First-principles data

With r2SCAN, we obtain for SrBe2(PO4)2 [P21/c] a ⟨V_Bader⟩(Sr) of 17.3 Å^3, a ⟨V_Bader⟩(Be) of 1.4 Å^3, a ⟨V_Bader⟩(P) of 2.7 Å^3 and a ⟨V_Bader⟩(O) of 15.7 Å^3.

Calculations on K3CeSb2Te6 [C2/m] with r²SCAN+rVV10 yield a spontaneous magnetization of 0.027 T.

With r²SCAN+SOC, we obtain for SrPt3O6 [Cmmm] a valence-band spin splitting Δv of 0.00 meV, a spin-splitting parameter α of the valence band of 0.00 eV Å, a spin splitting ΔCB of 0.00 meV and a coefficient α of the linear-in-k spin splitting in the conduction band of 0.00 eV Å.

Calculations on CoPd2 [Pnma] with r2SCAN yield a main component Vzz of the EFG tensor at Co of 3.57 ×10²¹ V/m², an asymmetry parameter η of the Co EFG tensor of 0.44, an absolute value of the nuclear quadrupole coupling constant of cobalt of 36.3 MHz and a max. NQR freq. (Co) of 7.62 MHz.

With r2SCAN, we obtain for MgP2 [P43212] a pressure coefficient of the band gap dE_g/dP of -22.1 meV/GPa, a theoretical ∂Eg/∂(ln V) of 1.29 eV, a theoretical change in the smallest direct energy gap per unit volumetric strain of 1.16 eV and a bulk modulus −V(∂P/∂V) of 58.2 GPa.

With r2SCAN, we obtain for α-La2WO6 an electron effective mass m* of 1.80 m0.

Calculations on K4SiO4 [P21/c] with r²SCAN+rVV10 yield a density of 2.69 g/cm3, an energy above the convex hull of competing phases of -44 meV/atom and an E_coh of 4.47 eV atom⁻¹.

With r2SCAN, we obtain for Y2InAl2 [Cmmm] a PDOS(EF) of yttrium 4d orbitals per eV per atom of Y of 0.84, a PDOS(EF) of indium 5s orbitals per eV per atom of In of 0.014, a PDOS(EF) of indium 5p orbitals per eV per atom of In of 0.37 and a PDOS(EF) of aluminum 3p orbitals per eV per atom of Al of 0.21.

With r2SCAN, we obtain for Co2Ni5Pt [Pbam] a distance between the nearest cobalt and nickel atoms of 2.44 Å, a nearest-neighbour Ni–Ni distance of 2.47 Å and a distance between the nearest nickel and platinum atoms of 2.53 Å.

Calculations on YAgSi [P-62m] with r2SCAN yield an Y 4d PDOS per atom integrated over occupied states of 2.2, a DOS-weighted average of E − EF over occupied Y 4d states of -2.57 eV, an Ag 4d PDOS per atom integrated over occupied states of 9.7, a DOS-weighted average of E − EF over occupied Ag 4d states of -5.35 eV, a Si 3p PDOS per atom integrated over occupied states of 3.4 and a DOS-weighted average of E − EF over occupied Si 3p states of -2.52 eV.

Calculations on Cu2B2Se3S [C2] with r2SCAN yield a highest polar longitudinal optical phonon frequency of 630 cm^-1.

Calculations on CaNi3B2 [P6/mmm] with r2SCAN yield an elastic modulus c11 of 279 GPa, an elastic modulus c12 of 105 GPa, an elastic modulus c13 of 146 GPa, an elastic modulus c33 of 275 GPa and an elastic modulus c44 of 113 GPa.

Calculations on RbCr2PaO8 [C2/m] with r2SCAN yield a valence-band effective DOS at 300 K of 1.4e+20 cm⁻³, a spacing between the uppermost valence band and the next one of like spin of 0.12 eV and an E_VBM − E_VBM(opposite spin) of 2.31 eV.

With r2SCAN, we obtain for Na4Tl3AgO8 [C2/m] an energy offset between the first and second valence bands of 0.00 eV.

Calculations on MnIr2Zn [Fm-3m] with MS-PBEl (remark: not the ground state) yield an enthalpy of formation of -0.24 eV atom⁻¹.

With r²SCAN with HSE06 band edges, we obtain for a Hf3Rh5/β-Ga2O3 (100) Schottky junction (remark: this method failed its lab check) an n-type barrier height of 0.32 eV and a p-type barrier height of 3.86 eV.

Calculations on Ca3InTe4 [P4/nmm] with r2SCAN yield a B0 of 40 GPa.

With r2SCAN, we obtain for CrMoPt6 [P-6m2] (remark: doubtful: two programs disagree under PBEsol) an enthalpy of formation of -0.27 eV atom⁻¹.

Calculations on Zn2Sn3O8 [C2/m] with WC yield an enthalpy of formation of -1.54 eV atom⁻¹.

With r2SCAN, we obtain for Hf2V4Al3C3 [C2/c] a V/N of 13.0 Å3/atom.

With r²SCAN+rVV10, we obtain for Nd3MnBi5 [P63/mcm] an unscreened Drude plasma energy of 3.34 eV, a lowest bare plasma energy over all polarisations of 2.23 eV, a lowest plasmon energy of 14.47 eV, a solar-weighted absorptance of an optically thick sample of 44 %, a T_lum (film thickness 10 nm) of 21 % and a width of the hyperbolic region of 0.00 eV.

With r2SCAN, we obtain for YSc2InN4 [P4/mmm] (+1% (001) biaxial strain) a cell parameter a of 4.705 Å, a c of 4.639 Å, a density of 5.653 g/cm3, an average nearest-neighbor distance of 2.319 Å, a shortest In–X distance (X in the first shell) of 2.319 Å and a longest In–X distance (X = first-shell neighbor) of 2.353 Å.

With r2SCAN, we obtain for alpha-beryllium monoxide (+2% (10-10) biaxial strain) a frequency of the lowest Γ-point optical mode (negative values denote imaginary frequencies) of 329.8 cm^-1, an orientation-averaged phonon thermal conductivity at 300 K of 257.6 W/m-K, a lattice contribution to the thermal conductivity normal to the c axis at 300 K of 266.4 W/m-K, a c-axis κ_lat at 300 K of 240.1 W/m-K and a mean phonon thermal conductivity κph at 300 K, excluding phonon-isotope scattering of 262.8 W/m-K. In experiments on unstrained BeO (P63mc), the thermal conductivity is 2.2 W/(cm K) (ceramic, 99.5% BeO) and the thermal conductivity is 240 W/(m K) (substrate ceramic). In experiments on unstrained BeO (bromellite, P63mc), the thermal conductivity is 370 W/(m K) (in the basal plane).

With r²SCAN+U+rVV10, we obtain for copper(II) tetrachlorogallate [P21/c] an energy separation between the spin-up and spin-down valence band maxima of 0.05 eV and an energy of the other spin channel's band edge above the conduction band minimum of 3.22 eV.